First-principles data

Crystal & Symmetry & Case & Functional & Remark & Result \\
\hline
amorphous Si84Al16 oxide & - & - & DFT (r2SCAN) & a learned potential made the glass & dielectric constant κ (static) 4.293 \\
K$_{4}$B$_{10}$O$_{19}$H$_{4}$ & C2/c & - & DFT (r2SCAN) & - & C11 74.1 GPa; C12 25.7 GPa; C13 31.8 GPa; C22 64.3 GPa; C23 13.9 GPa; C33 62.6 GPa \\
CeCdPN & R-3m & - & DFT (r2SCAN) & - & energy above the convex hull 84 meV atom⁻¹; cohesive energy per atom 4.36 eV per atom; mass density 6.46 g/cm³ \\
gamma-MgH$_{2}$ & - & - & DFT (r2SCAN) & - & C44 36.6 GPa; C55 40.5 GPa; C66 42.4 GPa \\
InZnPd & Cmcm & - & DFT (r2SCAN) & - & V/N 17.2 Å³/atom \\
TiNbMn2 & Fm-3m & - & DFT (r2SCAN) & - & CIE L* 81; redness (a*) -2; CIELAB b* (+ yellow, − blue) -2; chroma C* 3 \\
Ba4LaBi3O12 & Im-3m & - & DFT (r2SCAN) & - & interband part of Im ε(ω) at a photon energy of 0.5 eV 7.0; interband part of Im ε(ω) at a photon energy of 0.75 eV 1.8; interband part of Im ε(ω) at a photon energy of 1 eV 0.61; interband part of Im ε(ω) at a photon energy of 1.25 eV 0.32; interband part of Im ε(ω) at a photon energy of 1.5 eV 0.77; interband part of Im ε(ω) at a photon energy of 2 eV 2.1 \\
Cu$_{2}$RhLa$_{8}$ & C2/m & - & DFT (r2SCAN) & - & minimum lanthanum–copper bond distance d$_{min}$ 2.84 Å; minimum lanthanum–rhodium bond distance d$_{min}$ 3.04 Å \\
Ti6GeC3 & P21/m & - & DFT (r2SCAN) & - & average Bader charge of Ti 1.32 e; average Bader charge of Ge -1.55 e; average Bader charge of C -2.13 e \\
Co2Fe3V(PO4)6 & P1 & - & r²SCAN+U & - & C24 -8.5 GPa; C25 1.6 GPa; C26 -19.4 GPa; C34 -10.7 GPa; C35 -18.9 GPa; C36 -2.0 GPa \\
Bi14Mo5O36 & C2 & Bi vacancy, site 4c at 0.24 0.0 0.81 & r²SCAN with HSE06 band edges & further charges may be stable & E$_{ZPL}$ (electron capture, initial charge +1) 2.03 eV; structural relaxation energy after a defect of charge +1 captures an electron 1.34 eV; mean phonon energy E$_{ph}$ for capture of an electron by the +1 charge state 78 meV; classical energy barrier to non-radiative electron capture by the defect in charge state +1 0.09 eV \\
RbSb$_{2}$Se$_{4}$ & P-1 & - & r²SCAN+rVV10 & - & E$_{form}$ -0.59 eV per atom \\